{"compound": "IrRe3", "space_group": "P6_3/mmc", "method": "DFT-PBE", "volume of the conventional unit cell [Å³]": 118.1, "number of atoms in the cell": 8}
{"compound": "Pb2KRbSb2", "space_group": "P4mm", "method": "r2SCAN+D3(BJ)", "unit cell volume [Å³]": 234.4, "number of formula units Z": 1}
{"compound": "BeLi2GeO4", "space_group": "I-42m", "method": "DFT-r2SCAN", "volume of the conventional unit cell [Å³]": 146.2, "number of formula units Z": 2}
{"compound": "MoCu2O4F2", "space_group": "Pbcn", "method": "DFT-r2SCAN", "unit cell volume (Z = 4) [Å³]": 391.7}
{"compound": "Al5AuIrLa", "space_group": "Imm2", "method": "DFT-PBEsol", "volume of the unit cell [Å³]": 298.2, "number of formula units Z": 2}
{"compound": "NaLuS2 (sodium lutetium sulfide)", "space_group": "R-3m", "method": "DFT-HSE06", "unit-cell volume (hexagonal axes, Z = 3) [Å³]": 262.2}
{"compound": "MoIr3", "space_group": "Pm-3m", "method": "DFT-r2SCAN", "unit cell volume (Z = 1) [Å³]": 57.68}
{"compound": "double perovskite strontium copper tungstate", "method": "PET-OMat-S (machine-learned potential)", "conventional cell volume (Z = 2) [Å³]": 258.6, "volume per atom [Å³]": 12.93}
{"compound": "Au2RhSr8", "space_group": "C2/m", "method": "DFT-r2SCAN", "unit cell volume [Å³]": 907.3, "number of atoms in the cell": 22}
{"compound": "VRhBa2O6", "space_group": "Fm-3m", "method": "DFT (LDA)", "unit-cell volume [Å³]": 476.3, "number of formula units Z": 4, "volume per atom [Å³]": 11.91}
{"compound": "Rb7Ni2F11", "space_group": "I4/mmm", "method": "DFT-r2SCAN", "unit cell volume [Å³]": 726.8, "number of atoms in the cell": 40}
{"compound": "Pd2Pt8Ga", "space_group": "C2/m", "method": "DFT-r2SCAN", "unit cell volume (Z = 2) [Å³]": 332.0}